Within HSE06, the (001) calcium metaplumbate surface (Pnma) (2 O termination above O, from the bulk band edges) is found to have a surface electron affinity (EA) of 4.97 eV. Within r2SCAN+rVV10, the (001) surface of BaTe2 (Pnma) (ending in Te over Te, from the bulk band edges) is found to have a surface electron affinity (EA) of 4.70 eV.